{"compound": "CaLaFeTiO₆", "space_group": "F-43m", "method": "DFT (PBEsol)", "remark": "doubtful", "volume of the conventional unit cell [Å³]": 436.2, "number of formula units Z": 4}
{"compound": "Li₂MgGeSe₂S₂", "space_group": "C2", "method": "DFT (PBEsol)", "volume of the conventional unit cell [Å³]": 356.2, "number of formula units Z": 2, "volume per atom [Å³]": 22.26}